Hf2Al (P63/mmc); PET-MAD-S 1.6 (machine-learned potential) (remark: without LO-TO splitting); ω_max(Γ) 292 cm-1
LuIrAl (P-62m), -2.4% biaxial strain in the (0001) plane; PET-OMAD-S (machine-learned potential) (remark: without LO-TO splitting); ω_max(Γ) 381 cm-1
TiTaAgAl (Pmmm); HISS (remark: without LO-TO splitting); ω_max(Γ) 310 cm-1
TlSe-type TlInS2 (I4/mcm); DFT-PBEsol (remark: without LO-TO splitting); ω_max(Γ) 330 cm-1
AgMnTiS₄ (Imma); MACE-MPA-0 (machine-learned potential) (remark: without LO-TO splitting); ω_max(Γ) 343 cm-1
Ti4InGa (C2/m); SevenNet-0 (machine-learned potential) (remark: doubtful: it relaxed to a cell whose proportions differ from the given one's by over 8%; without LO-TO splitting); ω_max(Γ) 225 cm-1
SnPbSi₂Te₆ (P312); r2SCAN+rVV10 (remark: without LO-TO splitting); ω_max(Γ) 468 cm-1
RbMgBi (P4/nmm), -0.75% biaxial strain in the (110) plane; PET-OMat-S (machine-learned potential) (remark: without LO-TO splitting); ω_max(Γ) 230 cm-1
Ga2AlBP4 (P3m1); PET-MAD-S 1.6 (machine-learned potential) (remark: without LO-TO splitting); ω_max(Γ) 695 cm-1
MgCeSn (I4/mmm); DFT-HSE06 (remark: doubtful; without LO-TO splitting); ω_max(Γ) 224 cm-1
NaBiSe₂ (R3̄m); DFT-r2SCAN (remark: without LO-TO splitting); ω_max(Γ) 169 cm-1
Ga₇P₃As₂Sb₂ (R3m), strained +1.2% in shear between [112̄0] and [0001]; DFT-PBEsol (remark: without LO-TO splitting); ω_max(Γ) 361 cm-1
bromellite (BeO); DFT (LDA) (remark: without LO-TO splitting); ω_max(Γ) 895 cm-1 [experimental value: highest zone-centre phonon 1097 cm⁻¹ (bromellite, Raman)]
cubic perovskite CsHgCl₃; PBEsol+SOC (remark: without LO-TO splitting); ω_max(Γ) 219 cm-1
YNi2GeAs (I4mm); DFT-PBEsol (remark: without LO-TO splitting); ω_max(Γ) 273 cm-1
RbBO₂ (R3̄c); DFT-r2SCAN (remark: without LO-TO splitting); ω_max(Γ) 1537 cm-1